| Crystal | Symmetry | Functional | Result |
|---|---|---|---|
| B2 cobalt monoaluminide | Pm-3m | r2SCAN | unit cell volume 22.50 Å³; number of formula units Z 1 |
| VRuO3 | P-1 | PBEsol | unit cell volume (10 atoms) 98.41 Å³ |
| C₁₆H₁₈BrNO₂ | P2₁ | r2SCAN+rVV10 | conventional cell volume (76 atoms) 713.6 Å³ |
| vacancy-ordered double perovskite Cs2PbCl6 | Fm-3m | PBE | volume of the conventional unit cell (Z = 4) 1270 Å³; volume per atom 35.27 Å³ |
| LaNiSi | I4₁md | PET-OMat-S (machine-learned potential) | unit cell volume (12 atoms) 244.5 Å³ |
| tetragonal GeS2 | I-42d | RPBE+D3 | volume of the conventional unit cell (12 atoms) 287.7 Å³ |
| Ag₄HgGe₂S₇ | Cc | PBEsol | cell volume (Z = 4) 1226 Å³; volume per atom 21.90 Å³ |
| (BF3)(PF3) | P21 | r2SCAN+rVV10 | volume of the conventional unit cell 225.4 Å³; number of atoms in the cell 16; volume per atom 14.09 Å³ |
| In₄Sb₃Bi | Amm2 | PBEsol | cell volume V (16 atoms) 567.2 Å³ |
| CaLa4P5 | Immm | r2SCAN+rVV10 | unit cell volume (20 atoms) 544.4 Å³; volume per atom 27.22 Å³ |
| LaPd₂Ga₃ | P6/mmm | PET-OMat-S (machine-learned potential) | conventional cell volume (Z = 1) 113.0 Å³ |
| BeTe (beryllium telluride) | P4₂/mnm | PBEsol | unit cell volume (8 atoms) 185.8 Å³; volume per atom 23.23 Å³ |
| ZnBi₂PbO₆ | R3 | MACE-MPA-0 (machine-learned potential) | cell volume (hexagonal axes, Z = 6) 891.7 Å³ |
| Mn₂O₃ (manganic oxide) | Fdd2 | r2SCAN+U+rVV10 | unit cell volume 400.0 Å³; number of formula units Z 8 |
| cubic strontium titanium trioxide | Pm-3m | RPBE | volume of the unit cell 62.95 Å³; number of atoms in the cell 5 |
| GaVO₄ (gallium orthovanadate) | F-43m | PBEsol | cell volume V (Z = 4) 535.1 Å³ |
| beta-cesium monoantimonide | - | r2SCAN+rVV10 | volume of the conventional unit cell (Z = 16) 1452 Å³ |
| CSi₃ | R3m | GFN1-xTB (tight binding) | unit cell volume (hexagonal axes) 195.3 Å³; number of formula units Z 3 |
| La₃BiO₆ | R-3 | r2SCAN+D3(BJ)-ATM | cell volume V (hexagonal axes, 60 atoms) 1081 Å³ |
| CsSiTe₃ | Cc | r2SCAN+rVV10 | unit cell volume (Z = 8) 1524 Å³; volume per atom 38.11 Å³ |
| PdTe₂ (palladium ditelluride) | Pa-3 | PET-OMat-S (machine-learned potential) | unit cell volume 299.2 Å³; number of atoms in the cell 12; volume per atom 24.94 Å³ |
| HfTaNbC₃ | I4mm | MACE-MPA-0 (machine-learned potential) | unit cell volume (Z = 2) 140.1 Å³; volume per atom 11.68 Å³ |
| Ra2TiO4 | C2/m | r2SCAN | conventional cell volume (Z = 4) 531.4 Å³ |
| PtPb₄ | P4/mcc | r2SCAN+rVV10 | unit-cell volume 276.3 Å³; number of formula units Z 2 |
| KTlCl₂ | P-3m1 | PBEsol | cell volume V 123.7 Å³; number of formula units Z 1 |
| MnCo₇ | Fm-3m | HSE03 | volume of the conventional unit cell 383.8 Å³; number of formula units Z 4 |
| WMn₄Ni₈Hg₈ | P4/m | r2SCAN | unit cell volume 360.1 Å³; number of formula units Z 1 |
| ZnCd₂Al₂S₆ | P1 | PET-MAD-S 1.6 (machine-learned potential) | cell volume V (Z = 1) 254.5 Å³ |
| RbAc2GaS5 | I4/mcm | r2SCAN | conventional cell volume (Z = 4) 961.2 Å³ |
| CaBi₂HfO₆ | P-6m2 | SevenNet-l3i5 (machine-learned potential) | volume of the conventional unit cell 160.5 Å³; number of atoms in the cell 10 |
| LiMgIr | P6₃/mmc | PBEsol | unit cell volume (Z = 2) 85.26 Å³; volume per atom 14.21 Å³ |
| BaHoMn₂O₆ | P4/mmm | r2SCAN | cell volume (10 atoms) 114.0 Å³; volume per atom 11.40 Å³ |